DFT results

pyrope garnet Mg3Al2Si3O12 was studied in r2SCAN, where its volume of the conventional unit cell (160 atoms) equals 1501 Å³.
MgCu5 [P6/mmm] was studied in mBEEF, where its volume of the conventional unit cell equals 80.48 Å³ and its number of formula units Z equals 1.
CaYRhPt [P4mm] was studied in r2SCAN, where its volume of the conventional unit cell (Z = 1) equals 82.04 Å³.
Within r²SCAN+U, Fe1 Li2 Mg1 O4 [P2/c] is found to have a volume of the conventional unit cell (Z = 2) of 140.2 Å³.
Within r2SCAN, alpha-CeS2 is found to have a volume of the conventional unit cell (Z = 4) of 270.4 Å³ and a volume per atom of 22.53 Å³.
Within r2SCAN, Au1 Ni1 Zr4 [P4/mcc] is found to have a volume of the conventional unit cell (12 atoms) of 237.8 Å³.
Pd1 V2 [P4/nmm] was studied in PBEsol, where its volume of the conventional unit cell equals 81.00 Å³, its number of atoms in the cell equals 6 and its volume per atom equals 13.50 Å³.
Ge1 O2 Sn1 [Cmc2_1] was studied in rev-vdW-DF2, where its volume of the conventional unit cell equals 264.0 Å³, its number of formula units Z equals 4 and its volume per atom equals 16.50 Å³.
C1 P2 Sr2 Y2 [R-3m] was studied in r2SCAN, where its volume of the conventional unit cell (hexagonal axes, 21 atoms) equals 580.4 Å³.
Within r2SCAN, Na2 O6 Te1 Ti1 [R-3] is found to have a volume of the conventional unit cell (hexagonal axes, 30 atoms) of 329.7 Å³ and a volume per atom of 10.99 Å³.
As4 Fe1 Ni1 [P2/m] was studied in r2SCAN, where its volume of the conventional unit cell equals 94.38 Å³ and its number of formula units Z equals 1.
Within PET-OMAD-S (machine-learned potential), In8 S6 Se1 Te1 [Cm] (remark: doubtful: it relaxed to a cell whose proportions differ from the given one's by over 8%) is found to have a volume of the conventional unit cell of 789.0 Å³, a number of formula units Z of 2 and a volume per atom of 24.66 Å³.
C6H4S4 [P2_1/c] was studied in r²SCAN+D3(BJ)-ATM, where its volume of the conventional unit cell (Z = 4) equals 768.7 Å³.
Ba1 O6 Po1 Ra2 [Fm-3m] was studied in r2SCAN, where its volume of the conventional unit cell equals 750.0 Å³ and its number of atoms in the cell equals 40.
La1 Rh2 Y1 [Pm] was studied in r²SCAN+SOC, where its volume of the conventional unit cell (Z = 1) equals 89.12 Å³.
Within r2SCAN, Ag1 Na1 O8 Sc2 Zn4 [R-3m] is found to have a volume of the conventional unit cell (hexagonal axes) of 588.5 Å³, a number of atoms in the cell of 48 and a volume per atom of 12.26 Å³.
Ge2 La1 Sn2 [P-3m1] was studied in LDA, where its volume of the conventional unit cell (Z = 1) equals 126.8 Å³ and its volume per atom equals 25.37 Å³.
Within MACE-MPA-0 (machine-learned potential), ThCr2Si2-type LaCo2P2 is found to have a volume of the conventional unit cell (10 atoms) of 160.3 Å³.
Mg4NiCu [P4/mcc] was studied in r²SCAN+rVV10, where its volume of the conventional unit cell (12 atoms) equals 206.4 Å³.
Ni1 O4 Sb2 [P2_1/c] was studied in r²SCAN+U+rVV10, where its volume of the conventional unit cell (14 atoms) equals 218.0 Å³.
Fe1 La1 Si3 [I4mm] was studied in PBEsol, where its volume of the conventional unit cell equals 165.5 Å³ and its number of formula units Z equals 2.
Within SevenNet-l3i5 (machine-learned potential), Cu2 S4 Sn1 Zn1 [I-4] is found to have a volume of the conventional unit cell (16 atoms) of 326.2 Å³.
Within PBEsol, Co7 Cu1 Ni2 [P3m1] is found to have a volume of the conventional unit cell (Z = 1) of 104.6 Å³.
L12 MnNi3 [Pm-3m] was studied in r2SCAN, where its volume of the conventional unit cell equals 44.68 Å³ and its number of atoms in the cell equals 4.
Ge1 Li2 Se3 [Imm2] was studied in r2SCAN, where its volume of the conventional unit cell (12 atoms) equals 282.2 Å³.
Within r²SCAN+rVV10, Ba2CaH6 [P-3m1] is found to have a volume of the conventional unit cell (Z = 1) of 143.2 Å³.
Within PBE+U, Cd1 Gd6 Si2 Te14 [P3] is found to have a volume of the conventional unit cell of 713.0 Å³ and a number of atoms in the cell of 23.
Within AM05, Fe1 Mg3 Sc2 [P4/mmm] is found to have a volume of the conventional unit cell of 119.1 Å³ and a number of atoms in the cell of 6.
phosgenite-type Pb2CO3Br2 was studied in PET-MAD-S 1.6 (machine-learned potential), where its volume of the conventional unit cell (32 atoms) equals 642.8 Å³ and its volume per atom equals 20.09 Å³.
Hg1 Te2 Zn1 [P-4m2] was studied in r2SCAN, where its volume of the conventional unit cell equals 127.4 Å³ and its number of formula units Z equals 1.
Cu1 Ge1 In2 O6 [P2_1/m] was studied in r2SCAN, where its volume of the conventional unit cell (Z = 6) equals 690.6 Å³ and its volume per atom equals 11.51 Å³.
Fe3Co2Mn7 [P-4m2] was studied in PBEsol, where its volume of the conventional unit cell (Z = 1) equals 121.3 Å³.